Within r²SCAN, Pd2HfSi (#63) is found to have a volume of the conventional unit cell of 252.5 Å³ and a number of formula units Z of 4.
lead pyrosulfate (#15) was studied in r2SCANh, where its cell volume V (40 atoms) equals 736.4 Å³.
Within r²SCAN, In2AsP (P-4m2) is found to have a unit-cell volume of 108.3 Å³ and a number of formula units Z of 1.
Within r²SCAN, YMnSi (#129) is found to have a unit cell volume (Z = 2) of 115.9 Å³ and a volume per atom of 19.31 Å³.
B2 LaMg (#221) was studied in GGA-PBEsol, where its conventional cell volume (Z = 1) equals 59.57 Å³ and its volume per atom equals 29.78 Å³.
ReCo2Si (#225) was studied in GGA-PBEsol, where its unit cell volume (Z = 4) equals 186.9 Å³ and its volume per atom equals 11.68 Å³.
Mg3CdTe4 (P-43m) was studied in HSE06+D3, where its unit cell volume equals 258.8 Å³ and its number of formula units Z equals 1.
Nb2Ga (I4/mmm) was studied in r²SCAN, where its unit-cell volume (Z = 2) equals 102.6 Å³.
Within PET-OMat-S (machine-learned potential), Cu6GaSb (#25) is found to have a unit cell volume of 109.6 Å³ and a number of formula units Z of 1.
Within r2SCAN+rVV10, WBi (#64) is found to have a unit cell volume of 3123 Å³ and a number of atoms in the cell of 128.
SrSnS3 (#194) was studied in GGA-PBE, where its conventional cell volume equals 255.3 Å³, its number of atoms in the cell equals 10 and its volume per atom equals 25.53 Å³.
Within GGA-PBEsol, ScHf2VC4 (P2/m) is found to have a volume of the conventional unit cell (8 atoms) of 90.04 Å³.
KAg2AsSe4 (#121) was studied in r2SCAN+rVV10, where its volume of the conventional unit cell equals 420.6 Å³ and its number of atoms in the cell equals 16.
Within GGA-PBEsol, Rh2ZnPdBi8 (#47) is found to have a cell volume V of 305.1 Å³ and a number of formula units Z of 1.
Ba3Ge2 (#96) was studied in GGA-PBEsol, where its cell volume equals 664.6 Å³ and its number of atoms in the cell equals 20.
rubidium tetraborate (#2) was studied in r²SCAN, where its volume of the unit cell equals 665.6 Å³, its number of atoms in the cell equals 52 and its volume per atom equals 12.80 Å³.
Nb3Al5 (Pmmm) was studied in GGA-PBEsol, where its unit-cell volume equals 128.3 Å³ and its number of formula units Z equals 1.
ZnTa2O6 (Pbcn) was studied in r²SCAN, where its cell volume equals 407.5 Å³ and its number of atoms in the cell equals 36.
PbAl2HfO6 (P4/mmm) was studied in MACE-MPA-0 (machine-learned potential), where its volume of the unit cell (Z = 1) equals 105.4 Å³.
Within r²SCAN, Li3AlP2 (#64) is found to have a volume of the conventional unit cell (48 atoms) of 782.9 Å³.
K3V3O8 (#164) was studied in r2SCAN+U, where its unit cell volume equals 203.3 Å³ and its number of formula units Z equals 1.
Within r²SCAN, RbSm3F10 (#225) is found to have a unit cell volume (112 atoms) of 1673 Å³.
Within PBE+D3(BJ), AuInCl4 (#12) is found to have a cell volume V of 311.6 Å³, a number of formula units Z of 2 and a volume per atom of 25.96 Å³.
La4O5 (#10) was studied in r²SCAN, where its cell volume equals 172.6 Å³ and its number of formula units Z equals 1.